DFT results

We ran PBEsol on MgTe (magnesium telluride) in No. 160 and found that its unit cell volume (hexagonal axes, 18 atoms) is 601.3 Å³.

When Tl2SnCl6 in I4/mmm is calculated with PET-OMat-S (machine-learned potential), the cell volume is 540.8 Å³ and the number of formula units Z is 2.